Task: estimate the r2SCAN result for Ca5SeS4 (C2/m).
Answer: average second-order on-site IFC of Ca atoms 87 N/m, average second-order on-site IFC of Se atoms 98 N/m and average second-order on-site IFC of S atoms 89 N/m